monoclinic Cu12Hg6Sn5SiTe24 in C2 / HSEsol / crystal density 6.74 g/cm³ / energy above the convex hull of competing phases 1 meV per atom